DFT results

Compound; Method; Remark; ε∞; Relative permittivity εr (static)
amorphous Ge–As–Sb–Se (28 at.% Ge, 26 at.% As, 15 at.% Sb and 31 at.% Se); r2SCAN+rVV10; a learned potential made the glass; 15.0; 23.2
amorphous silicon calcium boron oxynitride (Si0.7Ca0.24B0.06O0.413N0.878); r2SCAN+rVV10; a learned potential made the glass; 3.55; 9.40